According to HSE12+SOC, HfCdMg2 (P4/mmm) has a volume of the unit cell (Z = 1) of 84.12 Å³ and a volume per atom of 21.03 Å³.
According to r²SCAN, NaOs2O6 (P2_1/m) has a volume of the unit cell of 219.4 Å³ and a number of atoms in the cell of 18.
At the r²SCAN level, Cs3CuF6 (C2/m) shows a volume of the unit cell (20 atoms) of 408.4 Å³.
According to PBE, MnPdGe (P-62m) has a volume of the unit cell (9 atoms) of 135.2 Å³.